Computed values

[EAM (force field)] PtNi (R-3m): volume of the conventional unit cell (hexagonal axes, Z = 3) = 75.93 Å³